First-principles data

YSiB (P-6m2) was studied in r²SCAN, quasi-harmonic to first order, at constant pressure, where its r2SCAN-calculated heat capacity Cp at 300 K equals 60.0 J/(mol K).

tetragonal NaBaTa2O6 (P4/mmm, #123) was studied in r²SCAN, quasi-harmonic to first order, at constant pressure, with the electrons' part, if any, where its r2SCAN-calculated heat capacity Cp at 300 K equals 205 J/(mol K).